With HSE06, we obtain for ordered Rb$_{0.5}$Na$_{0.5}$PbSb$_{0.25}$As$_{0.75}$ in #8 a cell volume per atom of 33.4 Å3/atom.
With r2SCAN+rVV10, we obtain for TlCeHgTe$_{3}$ in #63 a minimum mercury–tellurium bond distance d$_{min}$ of 2.81 Å, a minimum cerium–tellurium bond distance d$_{min}$ of 3.21 Å and a minimum thallium–tellurium bond distance d$_{min}$ of 3.48 Å.
With r2SCAN, we obtain for a (110) slab of Mg$_{3}$(SO$_{4}$)$_{2}$(SeO$_{4}$) in #141 an E$_{surf}$ of 0.53 J/m².
With HSE06, we obtain for LiFePb$_{2}$O$_{6}$ in #146 (remark: doubtful) a calculated E$_{g}$ of 1.52 eV.
Calculations on electrons in RhSnSbO6 in P42nm with r2SCAN+SOC yield a (S²σ/τ)_max at T = 300 K subject to abs(S) ≥ 100 μV/K of 5.7 ×10¹⁰ W/(m K² s) and a (S²σ/τ)_max at T = 600 K subject to abs(S) ≥ 100 μV/K of 24 ×10¹⁰ W/(m K² s).
With r2SCAN, we obtain for Ag3SnF7 in Cm a 4d orbital population per Ag atom (occupied states) of 9.9, a centre of gravity of the occupied Ag 4d states with respect to the top of the valence band of -0.76 eV, a 5s orbital population per Sn atom (occupied states) of 0.6, a centre of gravity of the occupied Sn 5s states with respect to the top of the valence band of -7.75 eV, a 5p orbital population per Sn atom (occupied states) of 0.7 and a centre of gravity of the occupied Sn 5p states with respect to the top of the valence band of -5.47 eV.
Calculations on gamma-Ge$_{3}$N$_{4}$ in #227 with PBEsol yield a cell volume per atom of 10.0 Å3/atom.
With MACE-MPA-0 (machine-learned potential), we obtain for Mn2AgSnTe4 in I-42m a formation energy of -0.18 eV/atom.
Calculations on ordered Cd$_{0.5}$Zn$_{0.5}$S in #156 with Stillinger-Weber (force field) yield a cell volume per atom of 22.1 Å3/atom.
Calculations on Ba$_{3}$YbRu$_{2}$O$_{9}$ in #194 with r2SCAN yield a ρ$_{calc}$ of 7.16 g/cm^3.
As measured, Ni on ZrO2 has a Schottky barrier for electrons of 3.2 eV (ALD film on (100) Si, internal photoemission). With r2SCAN+rVV10 with HSE06 band edges, we obtain for Ni(001) on ZrO2(001) (tetragonal zirconia structure) an n-type barrier height of 1.35 eV.
In experiments on SrO2 (I4/mmm), the density is 4.78 g/cm³. Calculations on SrO$_{2}$ in #140 with r2SCAN yield a ρ$_{calc}$ of 4.86 g/cm^3, a decomposition energy ΔE$_{d}$ (compound minus competing phases) of 146 meV atom⁻¹ and a cohesive energy of 4.43 eV/atom.
With r2SCAN, we obtain for KCa3RhO6 in R-3c a largest spin magnetic moment in an atom-centered sphere of 0.90 μ_B, an avg. spin splitting (VBM − 1 eV to VBM) of 0.011 eV, a mean spin-splitting energy over the first 1 eV of the unoccupied bands of 0.002 eV and an energy of the most stable non-altermagnetic spin configuration with respect to the most stable altermagnetic one of 4.7 meV per magnetic atom.
Calculations on Nb$_{2}$Te$_{3}$ in #12 (for T = 300 K) with r2SCAN+rVV10 yield a frequency ω at which the normalized cumulative κ$_{L}$ of 100 nm grains reaches 50% of 52 cm⁻¹ and a frequency ω at which the normalized cumulative κ$_{L}$ of 100 nm grains reaches 90% of 111 cm⁻¹.
With r2SCAN, we obtain for Ba$_{8}$InGa$_{2}$ in #44 a worst-axis resistivity scaling figure of merit ρ$_{0}$ × λ of 94.6 ×10⁻¹⁶ Ω m² and a transport spin polarisation of 71 %.
Calculations on Sc on Hf's site next to Y on Hf's site in monoclinic HfO2 in P21/c with HSE06 yield a (0/2-) level relative to the valence band maximum of 1.16 eV and a (0/2-) level's depth below the conduction band minimum of 4.52 eV.